Simulation summary

According to PBE+D3(BJ), 1T-TiTe2 (P-3m1) has a unit cell volume of 75.37 Å³, a number of atoms in the cell of 3 and a volume per atom of 25.12 Å³.
At the r²SCAN level, Zn₂CuMg₂ (Pmmn) shows a unit cell volume (10 atoms) of 160.5 Å³ and a volume per atom of 16.05 Å³.
At the GGA-PBEsol level, Sc₂La₂Ge₂N (I4/mmm) shows a unit cell volume (14 atoms) of 299.8 Å³.
At the r²SCAN level, SnHg₂SiAs₄ (I-4) shows a volume of the unit cell of 419.9 Å³ and a number of formula units Z of 2.
According to r²SCAN, Nb₄Mg₂K₂O₁₃ (C2/m) has a volume of the unit cell (42 atoms) of 577.9 Å³.
According to SevenNet-l3i5 (machine-learned potential), RhNiMg₄ (P2/m) (remark: doubtful: it relaxed to a cell whose proportions differ from the given one's by over 8%) has a unit-cell volume (Z = 1) of 101.6 Å³.
At the GGA-PBEsol level, HfCdO₃ (Pm-3m) shows a cell volume V (5 atoms) of 66.93 Å³.
At the SevenNet-l3i5 (machine-learned potential) level, In₂Y₄O (P2₁/m) shows a conventional cell volume of 377.2 Å³ and a number of formula units Z of 2.